Computed values

DFT-r2SCAN predicts that Mg$_3$Pd$_6$Cu [#11] has a Pd 4d orbital occupancy per atom of 9.6, a band center ε_4d − E$_F$ of occupied Pd states of -2.76 eV, a Cu 3d orbital occupancy per atom of 9.8 and a band center ε_3d − E$_F$ of occupied Cu states of -2.11 eV.

r2SCAN+SOC gives Ba2Ag2HfSe5 [C2/m] (remark: The undoped crystal's own electrons and holes change the coefficient by 10 μV/K or more up to 10¹⁸ per cm³ at 600 K and up to 10¹⁹ at 900 K, and the second set's often at heavier doping and lower temperature too. Those values, of which some even have their sign reversed, hang on the gap, and on giving electrons and holes the same relaxation time. r2SCAN usually makes a gap too narrow. HSE06 gives these bands a gap of 0.85 eV) a σ$_3$/τ (undoped, 300 K) of 0.00012 ×10¹⁸ per Ω m s, a σ$_3$/τ (undoped, 600 K) of 0.022 ×10¹⁸ per Ω m s and a σ$_3$/τ (undoped, 900 K) of 0.16 ×10¹⁸ per Ω m s.

r2SCAN+rVV10 predicts that Ag$_2$ZrTe$_3$ [#12] has a cell volume per atom of 27.8 Å³ per atom.

DFT-r2SCAN predicts that Pb$_3$Ti$_2$O$_7$ [#139] has an O 2p orbital occupancy per atom of 4.9 and a barycentre of the filled part of the O 2p band referenced to the valence band edge E$_v$ of -2.67 eV.

DFT-r2SCAN predicts that Ca$_2$LaPdPt$_2$Sn$_3$ [#38] has a theoretical energy band gap of 0.00 eV.

DFT-r2SCAN gives Fe$_{13}$Ge$_2$ [#2] a mass per unit volume of 8.07 g/cc, a formation energy ΔE$_{cp}$ relative to the most competing phases of 11 meV/atom, an atomisation energy per atom of 4.61 eV per atom and a N(E$_F$) of 0.51 per eV per atom.

DFT-r2SCAN predicts that Mg$_3$WN$_4$ [#12] has a hole effective mass (harmonic mean over directions) of 0.789 m0.

DFT-r2SCAN predicts that Ca4AsPO [I4mm] (at 300 K) has a cutoff frequency for 50% of the phonon heat transport in 100 nm grains of 73 cm^-1 and a cutoff frequency for 90% of the phonon heat transport in 100 nm grains of 343 cm^-1.

DFT-PBEsol predicts that yttrium sulfide fluoride (YSF) [#129] has a theoretical energy band gap of 1.93 eV.

DFT-PBEsol predicts that ZnS [P3m1] (+1% biaxial strain in the (10-10) plane) has a strain energy per atom of 1.648 meV/atom and a mean in-plane stress (negative in compression) of 1.367 GPa.

r2SCAN+SOC predicts that TaO2 [I41/a] (remark: The undoped crystal's own electrons and holes change the coefficient by 10 μV/K or more up to 10¹⁹ per cm³ at 600 K and up to 10²⁰ at 900 K, and the second set's often at heavier doping and lower temperature too. Those values, of which some even have their sign reversed, hang on the gap, and on giving electrons and holes the same relaxation time. r2SCAN usually makes a gap too narrow. HSE06 gives these bands a gap of 1.32 eV; The holes are so heavy that they may hop rather than move in bands, which the calculation assumes) has an intrinsic carrier concentration at 600 K of 1.6e+18 cm^-3 and an intrinsic carrier concentration at 900 K of 2.6e+19 cm^-3.

r2SCAN+SOC predicts that electrons in the conduction band of cesium aluminum chloride (CsAlCl$_4$) [#62] has a (S²σ/τ)_max at T = 300 K of 2.7 ×10¹⁰ W/(m K² s), a (S²σ/τ)_max at T = 600 K of 7.5 ×10¹⁰ W/(m K² s) and a (S²σ/τ)_max at T = 900 K of 13 ×10¹⁰ W/(m K² s).

DFT-r2SCAN gives orthorhombic Zr4AuN2 [Cmcm] a D(E$_F$) with spin-orbit interaction of 0.42 per eV per atom.

r2SCAN+rVV10 gives the Ru(0001)–ZrO$_2$(101) (tetragonal zirconia type) interface a vertical distance across the interface of 1.60 Å.

r2SCAN+rVV10 predicts that SrPd$_4$Bi$_{12}$ [#204] has a heat of formation of -0.27 eV per atom.

DFT-HSE06 predicts that InGa$_4$PAs$_4$ [#160] has a theoretical direct band gap of 0.930 eV.